First-principles data

r2SCAN run on AgInAs2O7 (C2/c, #15) finished: main component Vzz of the EFG tensor at Ag = 9.74 ×10²¹ V/m², asymmetry parameter of the electric field gradient at Ag = 0.20, main component Vzz of the EFG tensor at In = 2.16 ×10²¹ V/m², asymmetry parameter of the electric field gradient at In = 0.90, In quadrupolar coupling constant CQ (absolute value) = 40.3 MHz, highest nuclear quadrupole resonance frequency of indium = 6.25 MHz
r2SCAN run on La2YAg2 (P4/mbm, #127) finished: main component Vzz of the EFG tensor at Ag = 12.3 ×10²¹ V/m², asymmetry parameter of the electric field gradient at Ag = 0.40
r2SCAN+U+rVV10 run on TlCoInCl6 (C2, #5) finished: main component Vzz of the EFG tensor at In = 0.61 ×10²¹ V/m², asymmetry parameter of the electric field gradient at In = 0.81, In quadrupolar coupling constant CQ (absolute value) = 11.4 MHz, highest nuclear quadrupole resonance frequency of indium = 1.80 MHz
r2SCAN run on Ag5SbS6 (C2/m, #12) finished: main component Vzz of the EFG tensor at Sb = 1.48 ×10²¹ V/m², asymmetry parameter of the electric field gradient at Sb = 0.71, Sb quadrupolar coupling constant CQ (absolute value) = 19.4 MHz, highest nuclear quadrupole resonance frequency of antimony = 5.40 MHz
r2SCAN+U run on Na4NiPd3O8 (C2/m) finished: main component Vzz of the EFG tensor at Ni = 10.8 ×10²¹ V/m², asymmetry parameter of the electric field gradient at Ni = 0.13, Ni quadrupolar coupling constant CQ (absolute value) = 42.1 MHz, highest nuclear quadrupole resonance frequency of nickel = 21.1 MHz
r2SCAN run on BaSn2O3 (Imma, #74) finished: main component Vzz of the EFG tensor at Ba = 13.9 ×10²¹ V/m², asymmetry parameter of the electric field gradient at Ba = 0.36, Ba quadrupolar coupling constant CQ (absolute value) = 79.1 MHz, highest nuclear quadrupole resonance frequency of barium = 40.4 MHz, main component Vzz of the EFG tensor at Sn = -26.4 ×10²¹ V/m², asymmetry parameter of the electric field gradient at Sn = 0.30
r2SCAN run on CsAcO2 (P63/mmc, #194) finished: main component Vzz of the EFG tensor at Cs = -16.6 ×10²¹ V/m², asymmetry parameter of the electric field gradient at Cs = 0.00, Cs quadrupolar coupling constant CQ (absolute value) = 1.38 MHz, highest nuclear quadrupole resonance frequency of cesium = 0.296 MHz, main component Vzz of the EFG tensor at Ac = 46.6 ×10²¹ V/m², asymmetry parameter of the electric field gradient at Ac = 0.00
r2SCAN+rVV10 run on C7H5MgNO5 (P21/c, #14) finished: main component Vzz of the EFG tensor at N = -8.74 ×10²¹ V/m², asymmetry parameter of the electric field gradient at N = 0.26, N quadrupolar coupling constant CQ (absolute value) = 4.32 MHz, highest nuclear quadrupole resonance frequency of nitrogen = 3.52 MHz, main component Vzz of the EFG tensor at Mg = -0.43 ×10²¹ V/m², asymmetry parameter of the electric field gradient at Mg = 0.66
r2SCAN run on CuAl2S4 (I-42m, #121) finished: main component Vzz of the EFG tensor at Cu = 2.45 ×10²¹ V/m², asymmetry parameter of the electric field gradient at Cu = 0.00, Cu quadrupolar coupling constant CQ (absolute value) = 13.0 MHz, highest nuclear quadrupole resonance frequency of copper = 6.52 MHz, main component Vzz of the EFG tensor at Al = 0.02 ×10²¹ V/m², main component Vzz of the EFG tensor at S = -4.67 ×10²¹ V/m²
r2SCAN+U run on Na2Cu2B12O21 (C2/c, #15) finished: main component Vzz of the EFG tensor at Na = 0.99 ×10²¹ V/m², asymmetry parameter of the electric field gradient at Na = 0.73, Na quadrupolar coupling constant CQ (absolute value) = 2.49 MHz, highest nuclear quadrupole resonance frequency of sodium = 1.35 MHz, main component Vzz of the EFG tensor at Cu = -16.5 ×10²¹ V/m², asymmetry parameter of the electric field gradient at Cu = 0.06
r2SCAN run on Ca3Ag4In (P4/mmm, #123) finished: main component Vzz of the EFG tensor at Ag = 5.26 ×10²¹ V/m², asymmetry parameter of the electric field gradient at Ag = 0.56, main component Vzz of the EFG tensor at In = 5.58 ×10²¹ V/m², asymmetry parameter of the electric field gradient at In = 0.00, In quadrupolar coupling constant CQ (absolute value) = 104 MHz, highest nuclear quadrupole resonance frequency of indium = 17.3 MHz
r2SCAN run on Na2CaCeF8 (I-4m2, #119) finished: main component Vzz of the EFG tensor at F = 3.48 ×10²¹ V/m², asymmetry parameter of the electric field gradient at F = 0.23
r2SCAN+rVV10 run on YIn2AlSe6 (C2/c, #15) finished: main component Vzz of the EFG tensor at Y = -4.72 ×10²¹ V/m², asymmetry parameter of the electric field gradient at Y = 0.21, main component Vzz of the EFG tensor at In = -11.5 ×10²¹ V/m², asymmetry parameter of the electric field gradient at In = 0.52, In quadrupolar coupling constant CQ (absolute value) = 214 MHz, highest nuclear quadrupole resonance frequency of indium = 34.9 MHz
r2SCAN run on Mg2HfZr2 (I4/mmm, #139) finished: main component Vzz of the EFG tensor at Mg = -0.25 ×10²¹ V/m², asymmetry parameter of the electric field gradient at Mg = 0.00, Mg quadrupolar coupling constant CQ (absolute value) = 1.18 MHz, highest nuclear quadrupole resonance frequency of magnesium = 0.355 MHz, main component Vzz of the EFG tensor at Zr = 1.55 ×10²¹ V/m², asymmetry parameter of the electric field gradient at Zr = 0.00
r2SCAN run on RbTl(BH4)2 (R-3m, #166) finished: main component Vzz of the EFG tensor at B = 0.032 ×10²¹ V/m², asymmetry parameter of the electric field gradient at B = 0.00, B quadrupolar coupling constant CQ (absolute value) = 0.031 MHz, highest nuclear quadrupole resonance frequency of boron = 0.016 MHz
r2SCAN run on AgZnF3 (R-3, #148) finished: main component Vzz of the EFG tensor at F = -5.44 ×10²¹ V/m², asymmetry parameter of the electric field gradient at F = 0.39
r2SCAN run on MoCoPt6 (C2/m) finished: main component Vzz of the EFG tensor at Mo = -1.58 ×10²¹ V/m², asymmetry parameter of the electric field gradient at Mo = 0.41, Mo quadrupolar coupling constant CQ (absolute value) = 0.842 MHz, highest nuclear quadrupole resonance frequency of molybdenum = 0.245 MHz, main component Vzz of the EFG tensor at Co = -3.37 ×10²¹ V/m², asymmetry parameter of the electric field gradient at Co = 0.36
r2SCAN run on YHfB4 (P6/mmm, #191) finished: main component Vzz of the EFG tensor at B = 0.21 ×10²¹ V/m², asymmetry parameter of the electric field gradient at B = 0.00, B quadrupolar coupling constant CQ (absolute value) = 0.210 MHz, highest nuclear quadrupole resonance frequency of boron = 0.105 MHz
r2SCAN run on ScMnSn (P-62m) finished: main component Vzz of the EFG tensor at Sc = -0.90 ×10²¹ V/m², asymmetry parameter of the electric field gradient at Sc = 0.39, Sc quadrupolar coupling constant CQ (absolute value) = 4.79 MHz, highest nuclear quadrupole resonance frequency of scandium = 1.01 MHz, main component Vzz of the EFG tensor at Mn = 2.15 ×10²¹ V/m², asymmetry parameter of the electric field gradient at Mn = 0.90
r2SCAN run on Ag3NSeO3 (R3c, #161) finished: main component Vzz of the EFG tensor at Se = -9.03 ×10²¹ V/m², asymmetry parameter of the electric field gradient at Se = 0.00, main component Vzz of the EFG tensor at O = 16.5 ×10²¹ V/m², asymmetry parameter of the electric field gradient at O = 0.34, O quadrupolar coupling constant CQ (absolute value) = 10.2 MHz, highest nuclear quadrupole resonance frequency of oxygen = 3.01 MHz
r2SCAN run on Hf3RhIr2Al3 (P-62m) finished: main component Vzz of the EFG tensor at Al = 0.98 ×10²¹ V/m², asymmetry parameter of the electric field gradient at Al = 0.25, Al quadrupolar coupling constant CQ (absolute value) = 3.48 MHz, highest nuclear quadrupole resonance frequency of aluminum = 1.03 MHz
r2SCAN+U+rVV10 run on NaTl2CrBr6 (P21/c) finished: main component Vzz of the EFG tensor at Cr = -0.122 ×10²¹ V/m², asymmetry parameter of the electric field gradient at Cr = 0.38, Cr quadrupolar coupling constant CQ (absolute value) = 0.442 MHz, highest nuclear quadrupole resonance frequency of chromium = 0.226 MHz
r2SCAN+rVV10 run on La4B2CI5 (C2/m, #12) finished: main component Vzz of the EFG tensor at C = -3.17 ×10²¹ V/m², asymmetry parameter of the electric field gradient at C = 0.15
r2SCAN run on Ba4In3Si (Pmm2) finished: main component Vzz of the EFG tensor at Si = 3.04 ×10²¹ V/m², asymmetry parameter of the electric field gradient at Si = 0.95
r2SCAN run on PbVO2(PO4) (P21/c) finished: main component Vzz of the EFG tensor at Pb = -11.2 ×10²¹ V/m², asymmetry parameter of the electric field gradient at Pb = 0.60, main component Vzz of the EFG tensor at V = -7.44 ×10²¹ V/m², asymmetry parameter of the electric field gradient at V = 0.61, V quadrupolar coupling constant CQ (absolute value) = 9.36 MHz, highest nuclear quadrupole resonance frequency of vanadium = 1.93 MHz
r2SCAN run on Zr4AuGaC2 (P-6m2, #187) finished: main component Vzz of the EFG tensor at Ga = -17.5 ×10²¹ V/m², asymmetry parameter of the electric field gradient at Ga = 0.00, Ga quadrupolar coupling constant CQ (absolute value) = 72.2 MHz, highest nuclear quadrupole resonance frequency of gallium = 36.1 MHz, asymmetry parameter of the electric field gradient at C = 0.00
r2SCAN run on AgMnS2 (C2/m, #12) finished: main component Vzz of the EFG tensor at Ag = -19.7 ×10²¹ V/m², asymmetry parameter of the electric field gradient at Ag = 0.04, main component Vzz of the EFG tensor at Mn = -0.78 ×10²¹ V/m², asymmetry parameter of the electric field gradient at Mn = 0.74, Mn quadrupolar coupling constant CQ (absolute value) = 6.24 MHz, highest nuclear quadrupole resonance frequency of manganese = 1.72 MHz
r2SCAN run on Cu4Au5Ga (P4/mmm, #123) finished: main component Vzz of the EFG tensor at Ga = -2.17 ×10²¹ V/m², asymmetry parameter of the electric field gradient at Ga = 0.00, Ga quadrupolar coupling constant CQ (absolute value) = 8.97 MHz, highest nuclear quadrupole resonance frequency of gallium = 4.48 MHz
r2SCAN+rVV10 run on C2H10N2O8P2Zn2 (C2/c, #15) finished: main component Vzz of the EFG tensor at N = 2.33 ×10²¹ V/m², asymmetry parameter of the electric field gradient at N = 0.57, N quadrupolar coupling constant CQ (absolute value) = 1.15 MHz, highest nuclear quadrupole resonance frequency of nitrogen = 1.03 MHz, main component Vzz of the EFG tensor at Zn = 2.62 ×10²¹ V/m², asymmetry parameter of the electric field gradient at Zn = 0.68
r2SCAN run on Y3MgIr2 (P4/mmm, #123) finished: main component Vzz of the EFG tensor at Mg = 0.85 ×10²¹ V/m², asymmetry parameter of the electric field gradient at Mg = 0.00, Mg quadrupolar coupling constant CQ (absolute value) = 4.07 MHz, highest nuclear quadrupole resonance frequency of magnesium = 1.22 MHz
r2SCAN run on Zn6Ga8Sn (R-3) finished: main component Vzz of the EFG tensor at Zn = -2.65 ×10²¹ V/m², asymmetry parameter of the electric field gradient at Zn = 0.26, Zn quadrupolar coupling constant CQ (absolute value) = 7.82 MHz, highest nuclear quadrupole resonance frequency of zinc = 2.32 MHz, main component Vzz of the EFG tensor at Sn = -5.29 ×10²¹ V/m², asymmetry parameter of the electric field gradient at Sn = 0.00
r2SCAN run on Ta5FeRu6 (Immm, #71) finished: main component Vzz of the EFG tensor at Fe = 4.44 ×10²¹ V/m², asymmetry parameter of the electric field gradient at Fe = 0.21